Simulation summary

crystal; space group; system; functional; GGA-PBEsol bandgap E_g [eV]
HfNiB2; Cmcm, #63; compare: mixture; PBEsol; 0.00